{"compound": "NiPdSiSr", "space_group": "P-6m2", "method": "WC", "volume of the conventional unit cell (8 atoms) [Å³]": 154.7, "volume per atom [Å³]": 19.34}
{"compound": "YBr3", "space_group": "C2/m", "method": "r2SCAN+rVV10", "volume of the conventional unit cell [Å³]": 550.9, "number of formula units Z": 4}
{"compound": "B2 nickel monoaluminide", "method": "rSCAN", "unit-cell volume [Å³]": 23.37, "number of atoms in the cell": 2, "volume per atom [Å³]": 11.68}
{"compound": "Li2O2Pd", "space_group": "C2/c", "method": "MACE-MPA-0 (machine-learned potential)", "unit-cell volume [Å³]": 219.8, "number of atoms in the cell": 20}
{"compound": "K2HfF6", "space_group": "C2/c", "method": "GGA-PBEsol", "unit cell volume [Å³]": 508.4, "number of atoms in the cell": 36, "volume per atom [Å³]": 14.12}
{"compound": "AgAuLiO4Ta", "space_group": "P2/c", "method": "HSE", "unit-cell volume [Å³]": 208.6, "number of atoms in the cell": 16}
{"compound": "AlAsGa5Sb5", "space_group": "Pmm2", "method": "GGA-PBEsol", "unit-cell volume [Å³]": 331.6, "number of formula units Z": 1}
{"compound": "C4F6I2Te", "space_group": "C2/c", "method": "rVV10", "conventional cell volume [Å³]": 1066, "number of atoms in the cell": 52, "volume per atom [Å³]": 20.50}
{"compound": "Al7CoLi3Ni3", "space_group": "R-3", "method": "r²SCAN", "cell volume V (hexagonal axes) [Å³]": 1032, "number of formula units Z": 6, "volume per atom [Å³]": 12.28}
{"compound": "Ga2AlP2As", "space_group": "Cm", "method": "r²SCAN", "unit cell volume (24 atoms) [Å³]": 507.4, "volume per atom [Å³]": 21.14}
{"compound": "FeCo3Ge", "space_group": "Cmcm", "method": "GGA-PBEsol", "unit cell volume (20 atoms) [Å³]": 221.3, "volume per atom [Å³]": 11.06}
{"compound": "CeCs2I6", "space_group": "Fm-3m", "method": "r2SCAN+rVV10", "volume of the conventional unit cell (Z = 4) [Å³]": 1650}
{"compound": "ordered In0.5Ga0.5As", "space_group": "Pmc2_1", "method": "GGA-PBEsol", "unit-cell volume (8 atoms) [Å³]": 202.6}
{"compound": "Th3P4-type Sb4Th3", "method": "r²SCAN", "volume of the unit cell [Å³]": 847.8, "number of formula units Z": 4}
{"compound": "VCo8", "space_group": "I4/mmm", "method": "GGA-PBEsol", "remark": "doubtful", "cell volume [Å³]": 188.7, "number of formula units Z": 2, "volume per atom [Å³]": 10.49}
{"compound": "molybdenum", "space_group": "Im-3m", "method": "GGA-PBE", "volume of the conventional unit cell (2 atoms) [Å³]": 31.62, "volume per atom [Å³]": 15.81}
{"compound": "KNbO2", "space_group": "P63/mmc", "method": "r²SCAN", "unit cell volume (Z = 2) [Å³]": 101.0, "volume per atom [Å³]": 12.63}
{"compound": "GePb3Sn2", "space_group": "P3m1", "method": "PET-OMAD-S (machine-learned potential)", "unit cell volume [Å³]": 215.6, "number of formula units Z": 1}
{"compound": "Ba2S6ScU", "space_group": "P2_1/c", "method": "r2SCAN+rVV10", "unit cell volume [Å³]": 514.8, "number of atoms in the cell": 20}
{"compound": "Ni5Ti", "space_group": "P6_3/mmc", "method": "GGA-PBEsol", "volume of the unit cell [Å³]": 272.4, "number of formula units Z": 4}
{"compound": "dicalcium stannate", "space_group": "I4/mmm", "method": "HSE", "conventional cell volume (14 atoms) [Å³]": 192.3}
{"compound": "F6Mn2Ni", "space_group": "R3", "method": "r2SCAN+U", "cell volume V (hexagonal axes) [Å³]": 363.1, "number of formula units Z": 3}
{"compound": "CLaRh2Si2", "space_group": "I4/mmm", "method": "r²SCAN", "unit cell volume [Å³]": 194.9, "number of atoms in the cell": 12}
{"compound": "AgCuGeSe3", "space_group": "Cm", "method": "GGA-PBE", "cell volume (12 atoms) [Å³]": 292.7}